Computed values

Task: estimate the r2SCAN+D3(BJ) result for CuZnVO$_{4}$ (copper zinc vanadium oxide) (Cmcm, orthorhombic) (remark: doubtful).
Answer: effective mass of electrons 4.60 m_e

Task: estimate the DFT-PBEsol result for ordered Rb$_{0.5}$K$_{1.5}$S (P-4m2).
Answer: effective mass of electrons 0.35 m_e